First-principles data

- rhombohedral Ga$_5$PSb$_4$ (space group R3m): PET-OMAD-S (machine-learned potential) shear modulus (VRH average) 27.43 GPa, polycrystalline Young's modulus (Hill) 70.03 GPa, second-order elastic constant C$_{11}$ 93.00 GPa, second-order elastic constant C$_{12}$ 33.78 GPa, second-order elastic constant C$_{13}$ 27.90 GPa, second-order elastic constant C$_{33}$ 104.6 GPa
- hexagonal Na$_3$Ba$_3$As$_2$Bi (space group P$\bar{6}$2m): MACE-MPA-0+D3(BJ) (machine-learned potential) shear modulus (VRH average) 19.01 GPa, polycrystalline Young's modulus (Hill) 45.96 GPa, second-order elastic constant C$_{11}$ 42.96 GPa, second-order elastic constant C$_{12}$ 11.49 GPa, second-order elastic constant C$_{13}$ 17.85 GPa, second-order elastic constant C$_{33}$ 62.57 GPa
- Ti6Rh2MnCo3 (space group I4mm): MACE-MPA-0 (machine-learned potential) shear modulus (VRH average) 49.17 GPa, polycrystalline Young's modulus (Hill) 134.3 GPa, ω$_{max}$(Γ) of the simulation cell 288.6 cm^-1, enthalpy of mixing ΔH$_{mix}$ from the P4/mmm end members Ti$_3$RhCo$_2$ and Ti$_3$RhMn$_2$ -11.41 meV atom⁻¹, Poisson's ratio from the Hill-averaged bulk and shear moduli 0.366, isotropic aggregate V$_P$ 5.641 km/s
- Ga2BP2As (space group I-4m2), on the lattice of Al2BP2As: PBEsol shear modulus (VRH average) 60.40 GPa, polycrystalline Young's modulus (Hill) 148.7 GPa, second-order elastic constant C$_{11}$ 181.5 GPa, second-order elastic constant C$_{12}$ 31.44 GPa, second-order elastic constant C$_{13}$ 57.65 GPa